Tl2PdBr6 in Fm-3m, No. 225 by HSE06 -> calculated Eg 1.16 eV
cubic CdF2, -3% uniaxial strain along [001] by PBEsol -> energy relative to the unstrained structure 5.695 meV per atom, uniaxial stress (+ tensile, − compressive) -4.463 GPa
Li5Cr2H13 in P1, No. 1 by r2SCAN -> calculated density 1.57 g/cc, E_hull (compound itself excluded from the hull) 30 meV per atom, cohesive energy of the solid 2.51 eV atom⁻¹
scheelite-type NaBiMo2O8 in I-4, No. 82 by r²SCAN+rVV10 -> magnetic moment per atom 0.00 μB/atom